At the PBE level, In$_2$MoO$_6$ [#136] shows a cell volume (Z = 2) of 228.9 Å³.
According to PBE, ordered Sn$_{0.3}$Ge$_{0.7}$ [#8] has a unit cell volume of 548.4 Å³ and a number of atoms in the cell of 20.